compound & symmetry & functional & result \\
\hline
rhombohedral Fe$_{6}$IrGe & R$\bar{3}$m & r2SCAN & unit-cell volume (hexagonal axes, Z = 3) 300.0 Å³ \\
monoclinic Ba$_{2}$PbWO$_{6}$ & C2/m & HSE06 & volume of the unit cell 322.0 Å³; number of atoms in the cell 20 \\